AlN(000-1)/Sc5Pb3 interface / r²SCAN / γ_int: 0.74 J/m²
In2AlVO6 [R3] / r²SCAN+U / volume per atom: 10.8 Å³/atom